crystal	symmetry	method	result
InGa<sub>3</sub>O<sub>6</sub>	R-3, #148	DFT (r2SCAN)	cell volume V (hexagonal axes) 328.5 Å³; number of formula units Z 3; volume per atom 10.95 Å³
cesium bisulfide	I4mm, #107	DFT (r2SCAN)	conventional cell volume (Z = 2) 202.9 Å³
Sm<sub>2</sub>AlS	Cmcm, #63	DFT (r2SCAN)	cell volume V (16 atoms) 393.6 Å³
GaAlN<sub>2</sub>	P3m1, #156	PBE+D3	conventional cell volume 44.12 Å³; number of atoms in the cell 4
MgCo<sub>2</sub>O<sub>3</sub>	C2/m, #12	DFT (r2SCAN)	unit-cell volume (24 atoms) 223.4 Å³
SrAs	P-62m, #189	DFT (PBEsol)	unit cell volume 358.6 Å³; number of atoms in the cell 12
SrFe<sub>6</sub>WO<sub>13</sub>	Fm-3, #202	r2SCAN+U	unit cell volume 2080 Å³; number of formula units Z 8
Ca6SO2F6	P-31m	r2SCAN+D3(BJ)	volume of the unit cell (15 atoms) 220.1 Å³